DFT results

HSE gives Sc₂Zn₄AgNaO₈ in #194 a calculated minimum direct band gap of 2.81 eV.